With PBEsol, we obtain for SrSn2O3 (Cmcm) a unit cell volume of 442.9 Å³, a number of atoms in the cell of 24 and a volume per atom of 18.46 Å³.
Calculations on ScYN2 (Pmmn) with PBEsol yield a unit cell volume (8 atoms) of 102.0 Å³.
Calculations on LaY3Se4 (P63/mmc) with r2SCAN+rVV10 yield a unit cell volume of 396.8 Å³ and a number of atoms in the cell of 16.
With r2SCAN, we obtain for AlGa3S2Se4 (Cm) a unit cell volume of 551.5 Å³ and a number of formula units Z of 2.
Calculations on ordered NiP0.5As0.5 (P-6m2) with PBEsol yield a unit cell volume of 51.90 Å³, a number of atoms in the cell of 4 and a volume per atom of 12.97 Å³.
With RPBE, we obtain for PtNiAl4 (I422) a unit cell volume (Z = 2) of 185.9 Å³.
With rSCAN, we obtain for Sc2AlN3 (P-3m1) a unit cell volume (6 atoms) of 61.99 Å³.
Calculations on WRu4Ag3 (I4/mmm) with PBEsol yield a unit cell volume (16 atoms) of 236.6 Å³.